compound, space group, method, result
AgNi₂Sc₅, I4/mcm, r2SCAN, "electrons per atom (filled shells, Sc 3d) 1.9; band centre from the Fermi level (filled shells, Sc 3d) -1.58 eV; electrons per atom (filled shells, Ni 3d) 8.9; band centre from the Fermi level (filled shells, Ni 3d) -2.30 eV; electrons per atom (filled shells, Ag 4d) 9.7; band centre from the Fermi level (filled shells, Ag 4d) -5.44 eV"
Zn₄Co₂Sc, I4/mmm, r2SCAN, "electrons per atom (filled shells, Sc 3d) 2.3; band centre from the Fermi level (filled shells, Sc 3d) -2.04 eV; electrons per atom (filled shells, Co 3d) 7.9; band centre from the Fermi level (filled shells, Co 3d) -2.26 eV; electrons per atom (filled shells, Zn 3d) 9.9; band centre from the Fermi level (filled shells, Zn 3d) -7.49 eV"
AgCa₂SbS₄, Fmm2, r2SCAN, "electrons per atom (filled shells, Ag 4d) 9.9; band centre from the valence band top (filled shells, Ag 4d) -3.48 eV; electrons per atom (filled shells, Sb 5s) 1.8; band centre from the valence band top (filled shells, Sb 5s) -8.89 eV; electrons per atom (filled shells, Sb 5p) 2.5; electrons per atom (filled shells, S 3p) 5.1"
ReAcPO, P4/nmm, r2SCAN, "electrons per atom (filled shells, Ac 6d) 1.4; band centre from the Fermi level (filled shells, Ac 6d) -3.78 eV; electrons per atom (filled shells, Ac 5f) 0.5; band centre from the Fermi level (filled shells, Ac 5f) -3.23 eV; electrons per atom (filled shells, Re 5d) 6.1; band centre from the Fermi level (filled shells, Re 5d) -2.68 eV"
Ni2Se3, P-31c, r2SCAN, "electrons per atom (filled shells, Ni 3d) 8.6; band centre from the Fermi level (filled shells, Ni 3d) -2.56 eV; electrons per atom (filled shells, Se 4p) 4.4; band centre from the Fermi level (filled shells, Se 4p) -3.89 eV"
GaBF₄, I4̄2m, r2SCAN, "electrons per atom (filled shells, Ga 4s) 1.9; band centre from the valence band top (filled shells, Ga 4s) -1.10 eV; electrons per atom (filled shells, Ga 4p) 0.3; band centre from the valence band top (filled shells, Ga 4p) -4.27 eV; electrons per atom (filled shells, B 2p) 0.8; band centre from the valence band top (filled shells, B 2p) -6.31 eV"
Pt6CuSn, P4/mmm, r2SCAN, "electrons per atom (filled shells, Sn 5p) 2.5; band centre from the Fermi level (filled shells, Sn 5p) -5.26 eV"
Ni₇Y₃Ge₄, C2/m, r2SCAN, "electrons per atom (filled shells, Ge 4p) 3.2; band centre from the Fermi level (filled shells, Ge 4p) -3.48 eV"
GaInAu₂Ca, P4/nmm, r2SCAN, "electrons per atom (filled shells, Au 5d) 9.6; band centre from the Fermi level (filled shells, Au 5d) -5.05 eV; electrons per atom (filled shells, In 5s) 1.5; band centre from the Fermi level (filled shells, In 5s) -5.80 eV; electrons per atom (filled shells, In 5p) 2.6; band centre from the Fermi level (filled shells, In 5p) -2.90 eV"
Ga₅Ni₃Zr₂, Cmc2₁, r2SCAN, "electrons per atom (filled shells, Zr 4d) 3.1; band centre from the Fermi level (filled shells, Zr 4d) -2.44 eV; electrons per atom (filled shells, Ni 3d) 8.8; band centre from the Fermi level (filled shells, Ni 3d) -2.19 eV; electrons per atom (filled shells, Ga 4s) 1.1; band centre from the Fermi level (filled shells, Ga 4s) -6.91 eV"
Ni₂₁Yb₂B₆, Fm3̄m, r2SCAN, "electrons per atom (filled shells, B 2p) 2.8; band centre from the Fermi level (filled shells, B 2p) -4.72 eV"
Ca2Rh3AuSn4, P-4m2, r2SCAN, "electrons per atom (filled shells, Rh 4d) 8.6; band centre from the Fermi level (filled shells, Rh 4d) -2.31 eV; electrons per atom (filled shells, Au 5d) 9.6; band centre from the Fermi level (filled shells, Au 5d) -5.30 eV; electrons per atom (filled shells, Sn 5s) 1.5; band centre from the Fermi level (filled shells, Sn 5s) -7.86 eV"
Ba₆As₃O₂, I4/mmm, r²SCAN+rVV10, "electrons per atom (filled shells, Ba 5p) 5.9; band centre from the Fermi level (filled shells, Ba 5p) -12.54 eV; electrons per atom (filled shells, As 4s) 1.8; band centre from the Fermi level (filled shells, As 4s) -8.68 eV; electrons per atom (filled shells, As 4p) 4.7; band centre from the Fermi level (filled shells, As 4p) -0.58 eV"
Pd8SnSb2, Cm, r2SCAN, "electrons per atom (filled shells, Sb 5s) 1.5; band centre from the Fermi level (filled shells, Sb 5s) -10.39 eV; electrons per atom (filled shells, Sb 5p) 3.2; band centre from the Fermi level (filled shells, Sb 5p) -4.42 eV"
C15HF11N2O2, Cmc21, r²SCAN+rVV10, "electrons per atom (filled shells, N 2p) 3.2; band centre from the valence band top (filled shells, N 2p) -5.25 eV; electrons per atom (filled shells, F 2p) 5.2; band centre from the valence band top (filled shells, F 2p) -5.84 eV"
RhBa₂N, I4̄2d, r²SCAN+rVV10, "electrons per atom (filled shells, Ba 5p) 6.0; band centre from the Fermi level (filled shells, Ba 5p) -13.93 eV; electrons per atom (filled shells, Rh 4d) 8.1; band centre from the Fermi level (filled shells, Rh 4d) -2.73 eV; electrons per atom (filled shells, N 2p) 4.3; band centre from the Fermi level (filled shells, N 2p) -3.98 eV"
Pt₂PdCs₂S₄, Fmmm, r²SCAN+rVV10, "electrons per atom (filled shells, Cs 5p) 6.0; band centre from the valence band top (filled shells, Cs 5p) -8.87 eV; electrons per atom (filled shells, Pd 4d) 8.9; band centre from the valence band top (filled shells, Pd 4d) -2.80 eV; electrons per atom (filled shells, Pt 5d) 8.7; band centre from the valence band top (filled shells, Pt 5d) -2.86 eV"
YZrRh, Pnma, r2SCAN, "electrons per atom (filled shells, Y 4d) 2.0; band centre from the Fermi level (filled shells, Y 4d) -1.87 eV; electrons per atom (filled shells, Zr 4d) 3.0; band centre from the Fermi level (filled shells, Zr 4d) -1.97 eV; electrons per atom (filled shells, Rh 4d) 8.3; band centre from the Fermi level (filled shells, Rh 4d) -2.89 eV"
C₉H₁₀Cl₂N₂, P1̄, r²SCAN+rVV10, "electrons per atom (filled shells, Cl 3p) 5.7; band centre from the valence band top (filled shells, Cl 3p) -0.74 eV"
Sc3Rh4Sn, R-3m, r2SCAN, "electrons per atom (filled shells, Sn 5p) 2.9; band centre from the Fermi level (filled shells, Sn 5p) -4.09 eV"
Ag₉Mg₃Sr, C2/m, r2SCAN, "electrons per atom (filled shells, Ag 4d) 9.9; band centre from the Fermi level (filled shells, Ag 4d) -4.96 eV"
PdNi₂Y₈, C2/m, r2SCAN, "electrons per atom (filled shells, Y 4d) 2.1; band centre from the Fermi level (filled shells, Y 4d) -1.34 eV; electrons per atom (filled shells, Ni 3d) 8.8; band centre from the Fermi level (filled shells, Ni 3d) -1.83 eV; electrons per atom (filled shells, Pd 4d) 9.3; band centre from the Fermi level (filled shells, Pd 4d) -3.42 eV"
InHf₆N, R3̄, r2SCAN, "electrons per atom (filled shells, N 2p) 4.1; band centre from the Fermi level (filled shells, N 2p) -5.40 eV"
IrTeI, P21/m, r²SCAN+rVV10, "electrons per atom (filled shells, I 5p) 5.1; band centre from the valence band top (filled shells, I 5p) -3.88 eV"
PaSnN, P4/nmm, r2SCAN, "electrons per atom (filled shells, Pa 6d) 2.2; band centre from the Fermi level (filled shells, Pa 6d) -4.08 eV; electrons per atom (filled shells, Pa 5f) 1.6; band centre from the Fermi level (filled shells, Pa 5f) -2.11 eV; electrons per atom (filled shells, Sn 5s) 1.4; band centre from the Fermi level (filled shells, Sn 5s) -7.04 eV"
MgZn2-type Cd₂Ca, -, r2SCAN, "electrons per atom (filled shells, Cd 4d) 10; band centre from the Fermi level (filled shells, Cd 4d) -9.09 eV"
C2H10F10N2Np2, C2/c, r²SCAN+rVV10, "electrons per atom (filled shells, Np 5f) 3.6; band centre from the valence band top (filled shells, Np 5f) -0.87 eV; electrons per atom (filled shells, C 2p) 2.9; band centre from the valence band top (filled shells, C 2p) -5.75 eV; electrons per atom (filled shells, F 2p) 5.5; band centre from the valence band top (filled shells, F 2p) -3.97 eV"
CuSbSe₂, Pm, r²SCAN+rVV10, "electrons per atom (filled shells, Cu 3d) 9.8; band centre from the Fermi level (filled shells, Cu 3d) -1.89 eV; electrons per atom (filled shells, Sb 5s) 1.8; band centre from the Fermi level (filled shells, Sb 5s) -9.13 eV; electrons per atom (filled shells, Sb 5p) 2.6; electrons per atom (filled shells, Se 4p) 4.6"
AlRb₂BS₄, Fddd, r²SCAN+rVV10, "electrons per atom (filled shells, Rb 4p) 6.0; band centre from the valence band top (filled shells, Rb 4p) -10.64 eV; electrons per atom (filled shells, Al 3p) 1.7; electrons per atom (filled shells, B 2p) 2.3; electrons per atom (filled shells, S 3p) 4.8; band centre from the valence band top (filled shells, S 3p) -2.23 eV"
Y3Pd2Al9, Immm, r2SCAN, "electrons per atom (filled shells, Y 4d) 2.2; band centre from the Fermi level (filled shells, Y 4d) -2.34 eV; electrons per atom (filled shells, Pd 4d) 9.3; band centre from the Fermi level (filled shells, Pd 4d) -4.10 eV; electrons per atom (filled shells, Al 3p) 2.2; band centre from the Fermi level (filled shells, Al 3p) -3.30 eV"
SnCu₂Pa, P6₃/mmc, r2SCAN, "electrons per atom (filled shells, Sn 5s) 1.3; band centre from the Fermi level (filled shells, Sn 5s) -8.06 eV; electrons per atom (filled shells, Sn 5p) 3.0; band centre from the Fermi level (filled shells, Sn 5p) -3.04 eV"
Nb₄GeC₂As, P6̄m2, r2SCAN, "electrons per atom (filled shells, C 2p) 3.2; band centre from the Fermi level (filled shells, C 2p) -4.66 eV; electrons per atom (filled shells, As 4s) 1.5; band centre from the Fermi level (filled shells, As 4s) -11.99 eV; electrons per atom (filled shells, As 4p) 3.6; band centre from the Fermi level (filled shells, As 4p) -4.09 eV"